Calculated properties

With r²SCAN+rVV10, we obtain for ScSnTe3 (P2_1/m) a Sc-3d N(EF) per eV per Sc atom of 0.26, a Sn-5s N(EF) per eV per Sn atom of 0.54, a Sn-5p N(EF) per eV per Sn atom of 0.086, a Te-5s N(EF) per eV per Te atom of 0.010 and a Te-5p N(EF) per eV per Te atom of 0.59.

Calculations on La2CrVS6 (P2_1/c) with HSE06 yield a calculated band gap Eg of 1.73 eV.

Calculations on VMnRuRh (F-43m) with r2SCAN yield an unscreened Drude plasma energy of 2.86 eV, a lowest plasmon frequency of 9.88 eV, a plasmonic quality factor −ε1/ε2 at 633 nm of 0.00, an αs (opaque sample) of 36 %, a visible light transmittance of a 10 nm film of 10 % and a mean imaginary dielectric constant ε₂ due to interband transitions at wavelengths of 800 to 2500 nm of 51.

Calculations on CuTa2Sb3 (P-4m2) (lattice fixed to that of CuZr2Sb3) with PBEsol (remark: without LO-TO splitting) yield a maximum zone-center phonon frequency (no LO-TO splitting) of 160 cm⁻¹.

Calculations on cubic SrTiO3 with vdW-DF-cx yield a median of the optical transition energies of 5.342 eV.

With r²SCAN+rVV10, we obtain for Na4SbI (I4_1/amd) a principal EFG component Vzz at the Na site of -1.46 ×10²¹ V/m², a ηQ(Na) of 0.38, an absolute value of eQV_zz/h at the sodium nucleus of 3.68 MHz, a max. NQR freq. (Na) of 1.88 MHz, a principal EFG component Vzz at the Sb site of -2.79 ×10²¹ V/m² and a ηQ(Sb) of 0.00.

Calculations on Cs2YScSe4 (P-3m1) (on the lattice of Cs2YScS4) with DD-PBE0 yield a calculated band gap Eg of 2.27 eV.

With r²SCAN+rVV10, we obtain for MnFe3Co3 (Fmm2) (+2.4% strain applied along the [010] axis) a magnetization M of 2.48 μB/atom.